We ran rev-vdW-DF2 on PtSe₂Br₆ in P1̄ and found that its minimum optical phonon frequency ω_min at the Γ point (imaginary modes negative) is 34.51 cm⁻¹. We ran r2SCAN with HSE06 band edges on a lanthanum atom occupying a barium lattice site in BaGeTeO₆ in P312 and found that its number of unpaired spins in charge state +1 is 0.00, its number of unpaired spins in charge state 0 is 1 and its number of unpaired spins in charge state -1 is 0.00. We ran r2SCAN+U on MnCr₃(PO₄)₆ in P1 and found that its magnetisation μ_0M is 0.20 T. We ran r2SCAN on Sr₄OF₆ in P4₂/nmc and found that its static k value is 6.8. When SrPtAuGa2 in P4/nmm is calculated with r2SCAN, the CIELAB lightness L* is 86, the color coordinate a* is 0.00, the yellowness (b*) is 1 and the C* value in CIELAB color space is 1. We ran HISS+SOC on La₂GaNiB₂N₂ in P4̄m2 and found that its calculated band-gap energy is 0.00 eV. When K₂Pa₂O₅F₂ in I4/mmm is calculated with r2SCAN shifted to the HSE06 gap, the refractive index extrapolated to infinite wavelength is 1.74, the electronic dielectric constant is 3.03, the optical constant n at 589 nm is 1.77, the long-wavelength refractive-index anisotropy is 0.080, the 589 nm birefringence is 0.087 and the Abbe value is 36. When BaIn₆Br₈ in P3̄ is calculated with r2SCAN+rVV10, the band center ε_4p − E_VBM of occupied Br states is -2.75 eV. When a nanosheet of KSnFBr₂ in P2₁/m (1 layer) is calculated with rVV10, the cleavage energy is 0.30 J/m^2. We ran r2SCAN+rVV10 on SrCu in P6₃/mmc and found that its rms vibrational amplitude of strontium along a single axis at T = 0 K is 0.048 Å and its rms vibrational amplitude of copper along a single axis at T = 0 K is 0.050 Å. We ran PBEsol on BaCaCu in P4/nmm (on the lattice of BaCaZn) and found that its basal-plane resistivity due to electron-phonon scattering at 300 K is 46.18 μΩ·cm, its c-axis electron-phonon resistivity at 300 K is 53.03 μΩ·cm, its electron-phonon coupling constant λ is 0.483 and its electron mean free path λ (300 K) is 4.195 nm. We ran r2SCAN on Ag₂IrO₅ in C2/c and found that its mean Bader charge on silver atoms is 1.01 e, its mean Bader charge on iridium atoms is 2.31 e and its mean Bader charge on oxygen atoms is -0.87 e. We ran HSE06 on Au₂Ag₃Cu₂(100) in Cmmm (10.2 Å film) and found that its vacuum work function is 4.30 eV. We ran r2SCAN+D3(BJ) on BiSb₃P₄Se₄ in P1 (on the lattice of BiSb3P4S4) (remark: without LO-TO splitting) and found that its highest optical phonon frequency at Γ is 431 cm⁻¹. When HfTaCN in R3m is calculated with r2SCAN, the Fermi-level density of states is 0.29 per eV per atom. We ran PBEsol on Ga2AlN3 in I-4m2 (-1.5% biaxial strain in the (110) plane) and found that its minimum optical phonon frequency ω_min at the Γ point (imaginary modes negative) is 173.1 cm⁻¹, its one-third of the trace of the high-frequency dielectric tensor is 5.381 and its orientationally averaged refractive index in the long-wavelength limit is 2.320.